DFT results

We ran PBEsol on Fe1 Pt1 Sn6 Sr2 (Amm2) and found that its volume is 24.8 Å³ per atom.